Crystal	Symmetry	Theory	Result
Al3GaNPAs2	Cm	PBEsol	unit cell volume 295.2 Å³; number of atoms in the cell 16
FeSc3O6	R-3	r²SCAN+U	unit cell volume (hexagonal axes) 691.8 Å³; number of atoms in the cell 60; volume per atom 11.53 Å³
SrPt5Si2	Immm	r²SCAN	unit cell volume (Z = 2) 272.8 Å³
Ni3Sb	P63/mmc	r²SCAN+rVV10	unit cell volume 99.38 Å³; number of formula units Z 2; volume per atom 12.42 Å³
Zr2SnSiO8	Pmmm	SevenNet-0 (machine-learned potential)	unit cell volume 142.0 Å³; number of atoms in the cell 12
Ba3Pt2	R-3	r²SCAN+rVV10	unit cell volume (hexagonal axes) 1485 Å³; number of atoms in the cell 45
Hf2GaC	P6_3/mmc	SOGGA	unit cell volume 126.5 Å³; number of formula units Z 2; volume per atom 15.81 Å³
CrTiCl2F4	C2/c	r²SCAN+U	unit cell volume 635.2 Å³; number of atoms in the cell 32
TiRuGe	P4/nmm	PET-MAD-S 1.6 (machine-learned potential)	unit cell volume 96.88 Å³; number of formula units Z 2
Mg8Be8PbSn15P32	I-4	r²SCANh	unit cell volume 2848 Å³; number of formula units Z 2
LiPbCr2F9	C2/c	PBE+U	unit cell volume (52 atoms) 705.6 Å³; volume per atom 13.57 Å³
Sr2LiAl7	P-4m2	r²SCAN	unit cell volume 223.1 Å³; number of atoms in the cell 10
GeSi2C2	R3m	rev-vdW-DF2	unit cell volume (hexagonal axes) 390.8 Å³; number of formula units Z 6
Zn2STe	P3m1	Stillinger-Weber (force field)	unit cell volume 97.11 Å³; number of formula units Z 1
Ni6Zn2C	Fm-3m	MS-PBEl	unit cell volume 379.4 Å³; number of atoms in the cell 36
Bi2InN3	P-3m1	PBEsol	unit cell volume 91.20 Å³; number of atoms in the cell 6; volume per atom 15.20 Å³
Cs7Zn12InSe16	Cm	HSE06	unit cell volume (72 atoms) 2097 Å³; volume per atom 29.13 Å³
Sr3Co2O5Cl2	Immm	PBE	unit cell volume 383.3 Å³; number of formula units Z 2; volume per atom 15.97 Å³
MgMnIn4Se8	R3m	PET-OMat-S (machine-learned potential)	unit cell volume (hexagonal axes) 1119 Å³; number of formula units Z 3
BaCoF5	C2/m	r²SCAN+U	unit cell volume 192.5 Å³; number of atoms in the cell 14; volume per atom 13.75 Å³
Hf2NbO6	P2_1/c	HSE06	unit cell volume (36 atoms) 417.2 Å³
Sc2SnTe4	Pnma	r²SCAN+rVV10	unit cell volume (28 atoms) 843.1 Å³
MgZnS2	P-4m2	OFR2	unit cell volume (4 atoms) 83.00 Å³
Ba2MgS3	Immm	SOGGA11	unit cell volume 331.2 Å³; number of formula units Z 2